According to DFT (PBEsol), CuScO2 (P4/mmm) has a unit-cell volume of 41.15 Å³ and a number of atoms in the cell of 4.